Calculated properties

| crystal | symmetry | method | result |
|---|---|---|---|
| Rb2Al2Se3S | P1 | MACE-MPA-0 (machine-learned potential) | unit cell volume 256.6 Å³; number of formula units Z 1 |
| rhombohedral As2Te3 | - | DFT-LDA | unit cell volume (hexagonal axes) 395.4 Å³; number of atoms in the cell 15 |
| ThAgSi | P-6m2 | DFT (r2SCAN) | unit cell volume (3 atoms) 67.35 Å³ |
| Mg4ZnSe5 | R-3m | PET-MAD-S 1.6 (machine-learned potential) | unit cell volume (hexagonal axes) 606.3 Å³; number of formula units Z 3 |